DFT results

DFT (PBEsol) run on Cd4MgZnSe2Te4 (P3m1) finished: unit-cell volume = 366.0 Å³, number of formula units Z = 1, volume per atom = 30.50 Å³
r2SCAN+rVV10 run on double perovskite Cs2AgAsCl6 finished: volume of the conventional unit cell = 1107 Å³, number of formula units Z = 4
r2SCAN+rVV10 run on tetragonal indium(III) arsenide (InAs) (P42/mnm, #136) finished: unit cell volume (8 atoms) = 237.1 Å³, volume per atom = 29.64 Å³
hybrid DFT (HSE06) run on rhombohedral ordered ZnTe0.75Se0.25 (R3m, #160) finished: unit cell volume (hexagonal axes, 24 atoms) = 661.2 Å³
PET-OMAD-S (machine-learned potential) run on BaCaZn2Ge2 (P-3m1) finished: cell volume V = 141.2 Å³, number of atoms in the cell = 6
r2SCAN+D3(BJ) run on monoclinic ordered InSbTe0.5S1.5Se (Pm, #6) finished: unit cell volume (10 atoms) = 283.0 Å³
r2SCAN+D3(BJ) run on monoclinic Bi3SbSSeTe4 (Cm, #8) finished: unit cell volume = 635.4 Å³, number of formula units Z = 2
SevenNet-l3i5 (machine-learned potential) run on TiNbNi (Fmmm) finished: volume of the conventional unit cell = 364.9 Å³, number of atoms in the cell = 24, volume per atom = 15.20 Å³
DFT (LDA) run on tetragonal Ag2ZnGeSe4 (I-42m, #121) finished: volume of the conventional unit cell = 377.1 Å³, number of formula units Z = 2
DFT (PBEsol) run on B2 IrAl (Pm-3m) finished: volume of the unit cell = 26.71 Å³, number of formula units Z = 1
DFT (r2SCAN) run on NaCuMnS2 (Fdd2) finished: conventional cell volume = 773.6 Å³, number of atoms in the cell = 40, volume per atom = 19.34 Å³
r2SCAN+rVV10 run on tetragonal Ru2AgP3 (P42/mmc, #131) finished: conventional cell volume (Z = 2) = 181.7 Å³
DFT (PBE) run on wurtzite CdS (P63mc) finished: volume of the conventional unit cell (4 atoms) = 104.2 Å³, volume per atom = 26.04 Å³
MEAM (force field) run on bcc metallic lithium finished: volume of the conventional unit cell = 44.06 Å³, number of atoms in the cell = 2, volume per atom = 22.03 Å³
SevenNet-0+D3(BJ) (machine-learned potential) run on Cd2OSe (I-42d) finished: unit cell volume = 352.0 Å³, number of formula units Z = 4
DFT (r2SCAN) run on tetragonal Zn5Al2S8 (I-4m2, #119) finished: unit cell volume (30 atoms) = 602.1 Å³